According to r²SCAN, monoclinic ZnAs₂ (carriers: electrons, level: amset, length: 16, thickness: 5, oxide: 1, gates: 2, supply: 0.7, off: -8) (remark: with a gap too narrow to bar tunnelling) has a subthreshold swing of the n-type transistor of 69 mV per decade and a drain-induced barrier lowering of the n-type transistor of 56 mV/V.